{"compound": "monoclinic CaRu₂C₂", "space_group": "C2/m", "method": "r2SCAN", "ρ [g/cc]": 5.61, "energy above the convex hull of competing phases [meV atom⁻¹]": 497, "cohesive energy [eV atom⁻¹]": 5.62, "D(E_F) [per eV per atom]": 0.11}
{"compound": "rhombohedral Ca₃FeO₆", "space_group": "R3̄", "method": "r2SCAN", "ρ [g/cc]": 3.43, "energy above the convex hull of competing phases [meV atom⁻¹]": 90, "cohesive energy [eV atom⁻¹]": 5.14, "D(E_F) [per eV per atom]": 0.65}